First-principles data

| compound | space group | functional | result |
|---|---|---|---|
| Ag | Im-3m | DFT (LDA) | volume of the unit cell 32.22 Å³; number of atoms in the cell 2; volume per atom 16.11 Å³ |
| trigonal InGa5Sb3As3 | P3m1 | optB88-vdW | volume of the conventional unit cell (12 atoms) 340.6 Å³ |
| rhombohedral Hf3S2SeTe3 | R3 | rev-vdW-DF2 | unit cell volume (hexagonal axes) 715.0 Å³; number of formula units Z 3 |
| orthorhombic Ni3As2 | Cmcm | r2SCAN+rVV10 | unit cell volume 258.6 Å³; number of formula units Z 4 |